## Cs3PO2S2 [Imm2]
GGA-PBEsol results
theoretical band-gap energy: 3.0 eV